First-principles data

formula; space group; case; functional; result
orthorhombic As1 Ir1 S1; Pca21, No. 29; holes; r2SCAN with spin–orbit coupling; "maximum power factor divided by relaxation time at 300 K 26 ×10¹⁰ W/(m K² s); maximum power factor divided by relaxation time at 600 K 55 ×10¹⁰ W/(m K² s); maximum power factor divided by relaxation time at 900 K 71 ×10¹⁰ W/(m K² s)"
orthorhombic ordered Sn0.375Ge0.375Si0.25; Pmm2, No. 25; -; PET-OMat-S (machine-learned potential); "shear modulus (VRH average) 31.03 GPa; E_Hill 77.19 GPa; νH 0.244; empirical Vickers hardness estimate 4.685 GPa; isotropic aggregate VP 4.382 km/s; transverse wave speed cT in a polycrystalline solid 2.550 km/s"
orthorhombic B2 Ca1 H14 N2; Pbcn, No. 60; -; r2SCAN and r2SCAN+rVV10; static dielectric constant κ 5
orthorhombic Al1 P1 S1 Zn1; Pmm2, No. 25; (1 0 0) face; r2SCAN+rVV10; specific surface energy 0.9 J/m2
MgTiRhZn; F-43m; -; r²SCAN; "electron occupation of the 3d subshell per titanium atom 3.1; barycentre of the filled part of the Ti 3d band referenced to the Fermi energy -1.76 eV; electron occupation of the 4d subshell per rhodium atom 8.6; barycentre of the filled part of the Rh 4d band referenced to the Fermi energy -2.72 eV; electron occupation of the 3d subshell per zinc atom 9.9; barycentre of the filled part of the Zn 3d band referenced to the Fermi energy -7.46 eV"
Zr2BP; P63/mmc; -; GGA-PBEsol; formation enthalpy -1.0 eV per atom
triclinic C12H18O4; P-1, No. 2; -; r2SCAN+rVV10; "closest H–O contact distance 1.01 Å; closest C–H contact distance 1.09 Å; closest C–O contact distance 1.21 Å"
monoclinic Hf2 In3 Mg6 Zr1; C2/m, No. 12; -; MACE-MPA-0 (machine-learned potential); lowest ω_opt(Γ) (< 0 if imaginary) 67.72 cm^-1